First-principles data

crystal, symmetry, case, functional, remark, result
Ba5P2O2, Ima2, P vacancy, r2SCAN+rVV10 with HSE06 band edges, further charges may be stable, zero phonon line (hole capture at charge +1) 0.95 eV; relaxation energy (hole capture at charge +1) 0.36 eV; mean phonon energy (hole capture at charge +1) 25 meV; lower bound on the Huang Rhys factor (hole capture at charge +1) 14.7; classical barrier to nonradiative capture (hole capture at charge +1) 0.24 eV; emission peak if radiative (hole capture at charge +1) 0.59 eV
monoclinic Sr₂BiScO₆, No. 14, magnesium on the scandium site, r2SCAN with HSE06 band edges, further charges may be stable, zero phonon line (electron capture at charge 0) 2.85 eV; relaxation energy (electron capture at charge 0) 0.93 eV; mean phonon energy (electron capture at charge 0) 52 meV; lower bound on the Huang Rhys factor (electron capture at charge 0) 17.9; classical barrier to nonradiative capture (electron capture at charge 0) 1.00 eV; emission peak if radiative (electron capture at charge 0) 1.92 eV